Computed values

- amorphous Ga–Ge–W–In–O (14.2 at.% Ga, 10.2 at.% Ge, 6.8 at.% W, 2.7 at.% In and 66.1 at.% O): r2SCAN+rVV10 (remark: a learned potential made the glass) vibrational entropy at room temperature 2.45 k_B per atom, energy of zero-point motion 74.1 meV/atom
- amorphous Al45Si30Y25 oxide: r2SCAN+rVV10 (remark: a learned potential made the glass) vibrational entropy at room temperature 1.86 k_B per atom, energy of zero-point motion 88.3 meV/atom
- amorphous GeTeSe (atomic ratio Ge:Te:Se = 44:50:6): r2SCAN+rVV10 (remark: a learned potential made the glass) vibrational entropy at room temperature 5.46 k_B per atom, energy of zero-point motion 21.2 meV/atom
- amorphous Hf–Al–Zr–O (25.9 at.% Hf, 4.1 at.% Al, 4.1 at.% Zr and 66 at.% O): r2SCAN+rVV10 (remark: a learned potential made the glass) vibrational entropy at room temperature 2.32 k_B per atom, energy of zero-point motion 69.8 meV/atom